First-principles data

Y(CN2)F (Cmcm), at 600 K
functional: r2SCAN
phonon frequency below which 50% of the heat is carried for a grain size of 100 nm: 106 cm⁻¹
phonon frequency below which 90% of the heat is carried for a grain size of 100 nm: 270 cm⁻¹

Zr7In3N2 (Cmmm)
functional: r2SCAN
remark: metallic, and in good metals electrons carry most of the heat
Pugh's ratio B/G: 2.43
longitudinal sound velocity: 5.25 km/s
v$_{t}$: 2.71 km/s
average speed of sound: 3.03 km/s
T$_{Debye}$: 338 K
theoretical minimum κ$_{L}$: 0.83 W/m·K

SrCuInTe3 (P21/m)
functional: r2SCAN+rVV10
pressure derivative of the band gap: -7.5 meV/GPa
calculated volumetric deformation potential of the energy gap: 0.29 eV
calculated volume deformation potential of the minimum direct band gap: 0.18 eV
hydrostatic bulk modulus: 39.2 GPa

NiAs-type AlAs (P63/mmc)
functional: r2SCAN
position of the strongest Raman peak: 167 cm⁻¹

ZrCoIn (P-62m)
functional: r2SCAN
volume-normalized absorption cross section of a small nanosphere in water (400–700 nm): 11 μm²/μm³
volume-normalized absorption cross section of a small nanosphere in water (700–1350 nm): 3.3 μm²/μm³

rhombohedral Ba$_{3}$V$_{2}$O$_{8}$(01-12)/tetragonal CuGaSe$_{2}$(110) stack
functional: r2SCAN+rVV10
work of separation: 0.764 J/m^2
shortest interatomic distance across the interface: 1.91 angstrom
interface dipole Δ: -2.22 eV

Zr$_{5}$Ir$_{2}$Bi$_{2}$ (Cmce, orthorhombic)
functional: r2SCAN
DOS(E$_{F}$) (with SOC): 0.71 per eV per atom

ordered ZnSe$_{0.25}$S$_{0.75}$ (R3m, rhombohedral), V$_{\mathrm{S}}$ center, site 3a at 0 0 0.56
functional: r2SCAN with HSE06 band edges
remark: further charges may be stable
ZPL position for hole capture by a center of charge +1: 1.64 eV
lattice reorganization energy λ (h⁺ capture, initial q = +1): 1.06 eV
average phonon energy for hole capture in charge state +1: 16 meV
lower bound on the HR factor for hole capture at charge +1: 65.7
classical barrier height E$_{b}$ for nonradiative h⁺ capture at q = +1: 0.08 eV
luminescence band maximum for radiative capture of a hole by the defect with charge +1: 0.58 eV

CaTi$_{4}$(AsO$_{4}$)$_{6}$ (R-3, rhombohedral), at 300 K
functional: r2SCAN
cubic force at classical thermal amplitudes (% of harmonic): 15
four-phonon share of heat-carrying phonon scattering in per cent: 19
coherences' conductivity κ$_{C}$ as a percentage of total lattice thermal conductivity: 43

BaSbO$_{3}$ (C2/m, monoclinic), +2.25% uniaxial strain along [001]
functional: PBEsol
elastic strain energy: 3.712 meV/atom
uniaxial tensile stress (negative in compression): 3.649 GPa

H4NF (P63mc), at 3 GPa
functional: TPSSh
calculated band-gap energy: 7.7 eV

GaPOSe$_{3}$ (P1, triclinic)
functional: r2SCAN shifted to the HSE06 gap
n(589 nm) at 43° from c: 2.25
n (λ = 589 nm, E at 48° to a): 2.54
n (λ = 589 nm, E at 38° to b): 2.60

Ca$_{2}$InBi$_{3}$ (C2/c, monoclinic)
functional: r2SCAN+rVV10
mass per unit volume: 7.59 g cm⁻³

Nb$_{4}$Mo$_{2}$Al$_{3}$C$_{3}$ (C2/c, monoclinic)
functional: r2SCAN
V$_{zz}$ at the Mo nucleus: -1.01 ×10²¹ V/m²
(V$_{xx}$ − V$_{yy}$)/V$_{zz}$ at the Mo site: 0.04
Mo NQCC (absolute value): 0.536 MHz
highest zero-field quadrupole resonance frequency of the Mo nuclei: 0.161 MHz

CaMg$_{2}$Se$_{3}$ (Immm, orthorhombic)
functional: TASK
directionally averaged hole effective mass (harmonic mean): 0.520 m_0

GeSb$_{3}$Se$_{6}$ (R3, rhombohedral)
functional: r2SCAN+rVV10
mean Bader effective charge Q$_{B}$ of Ge: 0.78 e
mean Bader effective charge Q$_{B}$ of Sb: 1.00 e
mean Bader effective charge Q$_{B}$ of Se: -0.63 e

K$_{2}$(N$_{3}$)Br (P4/mbm, tetragonal)
functional: r2SCAN
hole effective mass m$_{h}$* in the (001) plane: 1.4 m_0

Nb$_{5}$Ru$_{6}$Ge (Immm, orthorhombic)
functional: r2SCAN
mean Bader effective charge Q$_{B}$ of Nb: 1.14 e
mean Bader effective charge Q$_{B}$ of Ru: -0.96 e
mean Bader effective charge Q$_{B}$ of Ge: 0.07 e

La$_{2}$PtAl$_{3}$ (R-3m, rhombohedral)
functional: r2SCAN
lightness in the CIE L*a*b* color space: 83
a* value: -1
colour coordinate b*: 2
colour coordinate C* (CIELAB): 2

rhombohedral LiRhO$_{2}$(10-14) on top of orthorhombic PtGeSe(010)
functional: r2SCAN+rVV10 with HSE06 band edges
valence-band offset (LiRhO$_{2}$ minus PtGeSe): -0.68 eV
conduction-band offset (LiRhO$_{2}$ minus PtGeSe): 1.81 eV

eitelite Na$_{2}$Mg(CO$_{3}$)$_{2}$
functional: rev-vdW-DF2
heat of formation: -2.0 eV per atom

orthorhombic Pd$_{2}$Sn(1 0 0) slab, Pd termination above Pd and Sn
functional: r2SCAN
electron work function: 4.5 eV

LiCu$_{5}$Br$_{6}$ (P3m1, trigonal)
functional: r2SCAN+rVV10
effective mass of electrons in the (001) plane: 0.33 m_0
effective mass of electrons along the crystallographic c axis: 0.34 m_0

Na$_{2}$TlAgF$_{6}$ (R3, rhombohedral)
functional: r2SCAN
calculated lowest direct bandgap including spin-orbit interaction: 1.24 eV

Tl3Er2SbS6 (C2/m)
functional: r2SCAN+rVV10 shifted to the HSE06 gap
remark: 4f levels left out
calculated onset–gap separation (E$_{onset}$ − E$_{gap}$): 0.41 eV
photon energy hν at the 10 per micron onset of direct absorption: 2.30 eV
optical absorption coefficient for vertical transitions at a wavelength of 589 nm: 6.7 per μm
limiting efficiency of a 0.5-micrometre-thick solar cell based on the direct absorption spectrum: 19.4 %

Sc6AsP5 (C2/m)
functional: r2SCAN
closest Sc–P contact distance: 2.64 angstrom
closest Sc–As contact distance: 2.71 angstrom

URuB$_{4}$ (Cmmm, orthorhombic)
functional: r2SCAN
V/N: 10 Å^3/atom

EuIr$_{4}$In$_{2}$Ge$_{4}$ (I-42m, tetragonal), at 600 K
functional: r2SCAN
phonon thermal conductivity (κ$_{ph}$): 1.8 W/m·K
lattice thermal conductivity κ$_{pure}$ of isotopically pure material: 1.8 W/m·K
κ$_{lat}$ (grain size 100 nm): 1.4 W/m·K
lattice thermal diffusivity (D$_{lat}$): 0.84 mm²/s
isochoric volumetric heat capacity: 2.14 MJ/(m³ K)
anharmonic linewidth/frequency (heat-capacity-weighted, %): 4.0

Ca$_{3}$HgCl$_{8}$ (R-3m, rhombohedral)
functional: r2SCAN+rVV10
closest Hg–Cl contact distance: 2.70 angstrom
closest Ca–Cl contact distance: 2.72 angstrom

Ca$_{2}$AlF$_{8}$ (C2/m, monoclinic), +4.5% shear strain between [100] and [010]
functional: r2SCAN
calculated band-gap energy: 0.0 eV

Sr$_{3}$Ag$_{2}$Sc$_{2}$O$_{5}$S$_{2}$ (I4/mmm, tetragonal)
functional: r2SCAN
V$_{zz}$ at the S nucleus: 4.26 ×10²¹ V/m²
(V$_{xx}$ − V$_{yy}$)/V$_{zz}$ at the S site: 0.00
S NQCC (absolute value): 7.15 MHz
highest zero-field quadrupole resonance frequency of the S nuclei: 3.58 MHz

LaAlGe (P-6m2)
functional: r2SCAN
V$_{zz}$ at the La nucleus: 5.22 ×10²¹ V/m²
(V$_{xx}$ − V$_{yy}$)/V$_{zz}$ at the La site: 0.00
La NQCC (absolute value): 26.0 MHz
highest zero-field quadrupole resonance frequency of the La nuclei: 5.57 MHz
V$_{zz}$ at the Al nucleus: -0.89 ×10²¹ V/m²
(V$_{xx}$ − V$_{yy}$)/V$_{zz}$ at the Al site: 0.00